Computed values

SrSeO4 in P2_1/c by optB86b-vdW => volume of the conventional unit cell 351.1 Å³, number of formula units Z 4, volume per atom 14.63 Å³
B2 TiRu by PBEsol => unit-cell volume (2 atoms) 28.21 Å³, volume per atom 14.11 Å³
ZrNi2Si2 in Fmmm by PET-OMAD-S (machine-learned potential) => unit cell volume (20 atoms) 268.4 Å³
ScMn2P2 in I4/mmm by BLYP => cell volume (10 atoms) 140.7 Å³